r2SCAN shifted to the HSE06 gap run on LaPdIrO₆ (P3̄1c) finished: calculated onset–gap separation (E_onset − E_gap) = 0.08 eV, lowest photon energy with direct absorption coefficient α_dir ≥ 10 μm⁻¹ = 1.60 eV, direct contribution to the absorption coefficient at 589 nm = 11 per μm, ideal solar conversion efficiency of a 0.5 micron thick PV cell without phonon-assisted absorption = 22.0 %
r2SCAN+rVV10 shifted to the HSE06 gap run on FrSnAs (P6₃mc) finished: calculated onset–gap separation (E_onset − E_gap) = 0.10 eV, lowest photon energy with direct absorption coefficient α_dir ≥ 10 μm⁻¹ = 1.90 eV, direct contribution to the absorption coefficient at 589 nm = 24 per μm, ideal solar conversion efficiency of a 0.5 micron thick PV cell without phonon-assisted absorption = 12.6 %